Computed values

formula  space group  theory  remark  semilocal-DFT surface bandgap [eV]
GaIn$_7$As$_8$  F-43m, no. 216  a search for surface states (r2SCAN+rVV10)  -  0.11
GaY$_3$N$_2$  P6$_3$/mmc, no. 194  a search for surface states (r2SCAN, from the crystal's gap and with no slab)  with no slab calculated  0.00